DFT results

Calculations on Nb3La3Sr2O14 (space group #5) with r2SCAN yield a ρ of 5.65 g/cm3, an E_hull (compound itself excluded from the hull) of 33 meV per atom and a cohesive energy E_c of 6.73 eV/atom.